* Mn3O8Pt (R-3m, #166): r2SCAN+SOC local orbital moment on Pt for spin quantisation along the c axis 0.019 μ_B, orbital moment per Mn atom (M ∥ a) -0.010 μ_B, orbital moment per Pt atom (M ∥ a) -0.001 μ_B
* BiNb5 (P42/mmc, #131): DFT (r2SCAN) photon-energy span of the hyperbolic band 0.00 eV, chroma C* 3, lightness in CIE L*a*b* colour space 81, color coordinate a* 1, b* color value (+ yellow, − blue) 3, minimum ħω_p over polarizations 2.03 eV
* As3Cd2PSi2 (C2, #5): DFT (r2SCAN) effective LO phonon energy ħω_LO 30 meV
* CoMg14O16V (P4/mmm, #123), at a temperature of 300 K: r2SCAN+U lattice thermal conductivity along the a axis 31 W m⁻¹ K⁻¹, κph ∥ b 31 W m⁻¹ K⁻¹, phonon thermal conductivity parallel to c 33 W m⁻¹ K⁻¹
* Ca2HfN4Sn (P2/m, #10): DFT (r2SCAN) electron effective mass 0.42 mₑ
* Ga6PtY (P4/mmm, #123): DFT (r2SCAN) Fermi-level DOS including spin-orbit effects 0.26 per eV per atom
* CsCeF5 (P21/c), (10-1) surface, ending in 3 F over 2 F, F, CsCeF3, Cs2Ce2F2, CsCeF3, F, 2 F and 2 F, from the bulk band edges: DFT (r2SCAN) E_vac − E_CBM 5.86 eV
* zinc-blende InP (F-43m, #216), vacancy on the P sublattice adjacent to a C substitutional on P: hybrid DFT (HSE06) (remark: at or just beyond a band edge in HSE06) transition level (0/2−) above Ev 1.41 eV, transition level (0/2−) below Ec -0.06 eV
* Ag(100) (Fm-3m)/RbF(100) (Fm-3m) junction: r2SCAN+rVV10 (remark: this method failed a lab check: work of separation) work per unit area to separate the interface into two free surfaces 0.334 J/m²
* P63/mmc Hf(10-10) on I222 Ag2BaSnS4(010): r2SCAN+rVV10 with HSE06 band edges (remark: this method failed a lab check: a barrier's change between two metals on one substrate) φBn 0.542 eV, φBp 0.778 eV
* Br3CaIn (Cmcm, #63): r2SCAN+rVV10 F_vib(50 K) 16 meV atom⁻¹, F_vib(100 K) 6 meV atom⁻¹, F_vib(200 K) -28 meV atom⁻¹, F_vib(298 K) -74 meV atom⁻¹, F_vib(600 K) -258 meV atom⁻¹, F_vib(1000 K) -562 meV atom⁻¹
* Ba2ZnSb2 (Ibam), Al on Zn's site: r2SCAN+rVV10 with HSE06 band edges donor level (+/0) above Ev 0.77 eV, donor level (+/0) below Ec 0.03 eV
* AlSrZn (C2/m, #12): DFT (r2SCAN) spectral width of the hyperbolic regime 0.00 eV, average imaginary part of the interband relative permittivity (800–2500 nm) 26
* CuKO4P (Cmce, #64): r2SCAN+U nearest-neighbour P–O distance 1.50 Å, nearest-neighbour Cu–O distance 1.91 Å, nearest-neighbour K–O distance 2.63 Å
* Te8TiZr4 (R-3m, #166): r2SCAN+rVV10 maximum spin moment within an atomic sphere 1.20 μ_B
* Ca3Pt2Zn (Pnma, #62): DFT (r2SCAN) mean Bader charge on calcium atoms 1.35 e, mean Bader charge on platinum atoms -1.96 e, mean Bader charge on zinc atoms -0.14 e
* BaCaFe2O5 (P4/mmm, #123): r2SCAN+U volumetric mass density 5.34 g/cm^3, energy relative to competing phases 6 meV atom⁻¹
* Br3In (R-3, #148), vacancy on the Br sublattice: r2SCAN+rVV10 with HSE06 band edges zero-phonon line energy E_ZPL for capture of a hole by the defect with charge -1 2.63 eV, relaxation energy E_rel (hole capture, initial charge -1) 0.99 eV, average phonon energy for hole capture in charge state -1 15 meV, S (Huang–Rhys, lower bound) for h⁺ capture at q = -1 64.7, classical barrier ΔEb for non-radiative hole capture in the -1 charge state 0.69 eV, Eem (radiative h⁺ capture, initial charge -1) 1.64 eV
* CuTiF6 (C2/c): hybrid DFT (HSE06) maximum absolute site-projected moment within Cu spheres 0.85 μ_B
* Rb2CuBr7 (I4/mmm): r2SCAN+rVV10 hole effective mass in the ab plane 0.81 mₑ, effective hole mass along the crystallographic c axis 12 mₑ
* Bi2In2Se5 (P-3m1, #164): r2SCAN+rVV10 average Bader volume per Bi atom 24.6 Å^3, average Bader volume per In atom 20.5 Å^3, average Bader volume per Se atom 30.8 Å^3
* Ge3N8SiSn2 (R3m, #160), +0.75% uniaxial strain parallel to [0001]: DFT (PBEsol) lowest Γ-point phonon frequency excluding acoustic modes (imaginary reported as negative) 116.4 1/cm, average κL at 300 K 13.34 W m⁻¹ K⁻¹, κL perpendicular to c at 300 K 13.44 W m⁻¹ K⁻¹, κL along the c axis at 300 K 13.13 W m⁻¹ K⁻¹, orientation-averaged phonon thermal conductivity at 300 K for isotopically pure material 13.68 W m⁻¹ K⁻¹
* PRb3 (P63/mmc, #194): BLYP C33 29.38 GPa, C44 4.21 GPa, Hill-averaged Poisson ratio 0.363, speed of sound (longitudinal, polycrystalline) 2.499 km/s, polycrystalline transverse sound velocity 1.160 km/s, Debye temperature ΘD from the average sound velocity 109.9 K
* FeLa2Mg4Pt (Amm2, #38): DFT (r2SCAN) average Bader volume per La atom 27.1 Å^3, average Bader volume per Mg atom 12.5 Å^3, average Bader volume per Fe atom 41.6 Å^3, average Bader volume per Pt atom 43.2 Å^3